DFT results

BaMoO4 [P21/m], Co on Mo's site | r2SCAN with HSE06 band edges | number of unpaired electrons in the +1 charge state: 2 | number of unpaired electrons in the -2 charge state: 5 | number of unpaired electrons in the -3 charge state: 4 | number of unpaired electrons in the -4 charge state: 3
YBr3 [R-3], at 300 K | r2SCAN+rVV10 | lattice thermal conductivity along the a axis within a single 100 nm grain: 0.95 W/m-K | phonon thermal conductivity in the b direction inside one 100 nm grain: 0.95 W/m-K | κL along c in a single 100 nm grain: 0.36 W/m-K
RhCeRbS3 [P21/m] | r2SCAN+rVV10 | main component Vzz of the EFG tensor at Rb: -3.29 ×10²¹ V/m² | asymmetry parameter of the electric field gradient at Rb: 0.24 | magnitude of e²qQ/h at the Rb site: 10.6 MHz | highest pure quadrupole resonance frequency of rubidium: 5.37 MHz | main component Vzz of the EFG tensor at Rh: -6.48 ×10²¹ V/m² | asymmetry parameter of the electric field gradient at Rh: 0.79
anti-ThCr2Si2-type BiGd2O2, (101) surface plane, Gd termination above O | r²SCAN | surface energy σ: 0.97 J m⁻²